DFT results

Calculations on scandium indium nitride (Sc3InN4) [Pmmm] with PBEsol yield a wavenumber of the lowest-lying optical phonon at the Brillouin zone centre (negative if imaginary) of 125.4 cm⁻¹, an average linear thermal expansion coefficient at 300 K of 8.560 10⁻⁶/K, a Grüneisen constant γ at 300 K of 1.857, an isobaric heat capacity Cp at T = 300 K of 158.72 J/(mol K) and an entropy at 298.15 K of 142.56 J/(mol K).